First-principles data

Cl12 Mn3 Rb4 (Cmmm) was studied in DFT-PBE, where its total moment μ_tot equals 0.00 μB per formula unit.

Within DFT (r2SCAN), Hg3 Na2 S4 (Pbca) is found to have a total magnetic moment per formula unit of 0.00 Bohr magnetons.